Q: What does r2SCAN meta-GGA give for Ra2CdWO6 (space group Fm-3m)?
A: The me* is 1.80 m_e.

Q: What does r²SCAN+rVV10 give for In3Te2Se (space group I4/mmm, tetragonal)?
A: The mean vibrational wavenumber of the In sublattice is 81 cm-1, the mean vibrational wavenumber of the Te sublattice is 89 cm-1 and the mean vibrational wavenumber of the Se sublattice is 90 cm-1.

Task: estimate the HSE06 hybrid DFT result for Al2BaGe2O8 (space group C2/c, monoclinic).
Answer: calculated energy gap 5.9 eV

Task: estimate the r2SCAN meta-GGA result for RhNiYGe2 (space group P4/nmm, tetragonal).
Answer: ε2^inter(0.5 eV) 64, ε2^inter(0.75 eV) 50, ε2^inter(1 eV) 31, ε2^inter(1.25 eV) 25, ε2^inter(1.5 eV) 22 and ε2^inter(2 eV) 14

Task: estimate the DFT (PBEsol) result for Ni6CoHf2 (space group C2/m, monoclinic) (remark: without LO-TO splitting).
Answer: highest Γ-point phonon frequency 399 cm-1

Q: What does r2SCAN meta-GGA give for Al3Fe4Nb (space group P4/mmm, tetragonal)?
A: The bare intraband plasma frequency ħω_p is 3.65 eV, the minimum Drude plasma frequency over polarization directions is 1.75 eV, the lowest plasmon energy ħω_pl is 19.68 eV, the solar absorptivity of the opaque material is 47 %, the luminous transmittance T_lum for a 10 nm thin film is 21 % and the width of the energy range where the principal components of Re ε differ in sign is 0.00 eV.

Task: estimate the Boltzmann equation in r²SCAN result for GaInAg2Te4 (space group I-4, tetragonal) (temperature: 300).
Answer: mean κ_lat at T = 300 K obtained by solving the phonon Boltzmann equation with r2SCAN force constants 1.67 W/(m·K), worst-direction phonon thermal conductivity kph at 300 K (Boltzmann transport, r2SCAN) 1.67 W/(m·K), κL anisotropy (max/min) at 300 K from the r²SCAN phonon BTE 1.01, r2SCAN Boltzmann-equation mean phonon linewidth relative to frequency at 300 K 3.98 % and coherence fraction κC/(κP + κC) at 300 K from r2SCAN BTE calculations 4.65 %

Task: estimate the r2SCAN meta-GGA result for BaSrRuO4 (space group I4mm).
Answer: ε2^inter(3 eV) 2.5 and ε2^inter(5 eV) 2.3

Task: estimate the r²SCAN+U result for Mn3P4O14 (space group P-1, triclinic).
Answer: calculated minimum direct band gap 1.06 eV

Q: What does r²SCAN with HSE06 band edges give for C on N's site in w-BN (space group P63mc) (in the growth that favours it most)?
A: The defect formation energy E^f for a mid-gap Fermi level is 0.25 eV.

Q: What does r2SCAN meta-GGA give for Sn4AlAu3Ba2 (space group P-4m2, tetragonal)?
A: The electronic density of states at the Fermi level N(EF) is 0.37 per eV per atom.

Task: estimate the HSE06 with spin–orbit coupling result for holes in AgIn3Sb2Te2 (space group P-4m2).
Answer: Seebeck coefficient at 900 K and a carrier concentration of 1e+18 cm⁻³ -93 uV/K, Seebeck coefficient at 900 K and a carrier concentration of 1e+19 cm⁻³ 261 uV/K, Seebeck coefficient at 900 K and a carrier concentration of 1e+20 cm⁻³ 194 uV/K and Seebeck coefficient at 900 K and a carrier concentration of 1e+21 cm⁻³ 72 uV/K